First-principles data

At the r²SCAN+rVV10 level, the 119Sn Mössbauer spectrum of Ag₂MnSnSe₄ (space group Pmn2₁, No. 31) shows an isomer shift (IS) at the Sn site relative to CaSnO₃ or SnO₂ of 1.68 mm/s, a Sn quadrupole splitting of -0.14 mm/s, an electric field gradient V_zz at Sn of 1.68 ×10²¹ V/m² and a (V_xx − V_yy)/V_zz at the Sn site of 0.30.